Calculated properties

NaBe$_{2}$(BO$_{3}$)F$_{2}$ (R$\bar{3}$c) by r²SCAN+rVV10 => total magnetic moment 0.00 μB/formula unit
CsAgP2S6 (C2) by r²SCAN+rVV10 => total magnetic moment 0.00 μB/formula unit
Tb$_{11}$CdAuGe$_{8}$Si$_{3}$O$_{42}$ (C2/m) by r²SCAN (remark: 4f moments left out) => total magnetic moment 0.00 μB/formula unit
HgZn3S4 (Pmn21) by r²SCAN => total magnetic moment 0.00 μB/formula unit
La$_{23}$Ti (P6$_{3}$/mcm) by r²SCAN => total magnetic moment 0.00 μB/formula unit
LiLaSnP2 (P21/m) by r²SCAN => total magnetic moment 0.00 μB/formula unit
FeCoPdRh (Pmmm) by vdW-DF-cx (remark: another spin order may be lower) => total magnetic moment 5.49 μB/formula unit
MnFeAl$_{2}$Sn$_{2}$ (P$\bar{4}$m2) by AM05 (remark: another spin order may be lower) => total magnetic moment 2.06 μB/formula unit